Computed values

We ran PET-OMAD-S (machine-learned potential) on cubic CdO [Pm-3n] and found that its lowest optical phonon at the zone centre (negative if imaginary) is 43.38 cm⁻¹. We ran r²SCAN+rVV10 shifted to the HSE06 gap on triclinic C7H8AuBrN2 [P-1] and found that its refractive index at long wavelengths is 1.86, its electronic permittivity is 3.47, its refractive index at 589 nm is 1.91, its birefringence at long wavelengths is 0.154, its birefringence at 589 nm is 0.169 and its Abbe number is 23. We ran r²SCAN+rVV10 on tetragonal GeO2(110) with a TlInSe2(211) overlayer and found that its work of separation is 0.72 J/m², its shortest distance across is 2.22 Å and its interface dipole is -0.90 eV. Experiment gives Mn3Ge (phase not stated) a band gap of 0 eV (a metal, no gap). We ran HSE06 hybrid DFT on Mn3Ge [Fm-3m] and found that its calculated band gap is 0.00 eV. When tetragonal Zn4Y [I4/mmm] is calculated with r2SCAN meta-GGA, the electrons per atom (filled shells, Y 4d) is 3.1, the band centre from the Fermi level (filled shells, Y 4d) is -2.57 eV, the electrons per atom (filled shells, Zn 3d) is 10 and the band centre from the Fermi level (filled shells, Zn 3d) is -7.86 eV. We ran r²SCAN+rVV10 on amorphous silicon calcium yttrium oxynitride (Ca/(Si+Ca+Y) = 0.17, Y/(Si+Ca+Y) = 0.11, N/(N+O) = 0.2) (remark: a learned potential made the glass; this method failed its lab check; its conductivities tend to be low) and found that its Allen-Feldman thermal conductivity (100 K) is 0.412 W/(m K), its Allen-Feldman thermal conductivity (150 K) is 0.578 W/(m K), its Allen-Feldman thermal conductivity (200 K) is 0.694 W/(m K), its Allen-Feldman thermal conductivity (250 K) is 0.779 W/(m K), its Allen-Feldman thermal conductivity (400 K) is 0.928 W/(m K) and its Allen-Feldman thermal conductivity (500 K) is 0.981 W/(m K). When rocksalt EuSe is calculated with r²SCAN+rVV10, the states at the Fermi level is 0.28 per eV per atom. When the orthorhombic NiDyGe (101) surface [Pnma] (spin-restricted) is calculated with r2SCAN meta-GGA, the surface energy is 1.19 J/m². When trigonal HfRbCsCl6 [P-31c] is calculated with r²SCAN+rVV10, the formation energy is -2.29 eV per atom. When vacancy-ordered double perovskite WCs2Cl6 is calculated with r²SCAN+U+rVV10, the distance to the next valence band of its spin is 0.01 eV. When cubic AlCrV6 [Pm-3] is calculated with r2SCAN meta-GGA, the field gradient Vzz (V) is 4.95 ×10²¹ V/m², the field gradient's asymmetry (V) is 0.75, the quadrupole coupling size (V) is 6.22 MHz, the highest NQR line (V) is 1.25 MHz, the field gradient Vzz (Cr) is 0.00 ×10²¹ V/m² and the field gradient Vzz (Al) is 0.00 ×10²¹ V/m². We ran DFT (PBEsol) on tetragonal ZnNiPtTi [I-4m2] (uniaxially strained by -0.75% along [100]) and found that its lowest optical phonon at the zone centre (negative if imaginary) is 142.9 cm⁻¹. We ran r²SCAN+U on cubic Cu3Li2F8 [P4_332] and found that its density is 3.86 g/cm³ and its energy above competing phases is 70 meV/atom. Measurements on AlMnCu2 (Fm-3m) find a saturation moment per atom of 1.03 μB (L2_1). When AlMnCu2 Heusler alloy [Fm-3m] is calculated with r²SCAN+rVV10, the magnetic moment is 0.94 μB per atom. When orthorhombic Hg3Cs2S4 [Ibam] is calculated with r²SCAN+rVV10 (remark: without LO-TO splitting), the highest zone-center phonon is 355 cm⁻¹. When α-CdSO4 is calculated with r2SCAN meta-GGA, the rms displacement at 298 K (Cd, a) is 0.097 Å, the rms displacement at 298 K (Cd, b) is 0.126 Å, the rms displacement at 298 K (Cd, c) is 0.121 Å, the rms displacement at 298 K (S, a) is 0.089 Å, the rms displacement at 298 K (S, b) is 0.090 Å and the rms displacement at 298 K (S, c) is 0.095 Å.